{"formula": "CGe6Si3", "sg": "#160", "xc": "EV93", "theoretical energy band gap [eV]": 0.00}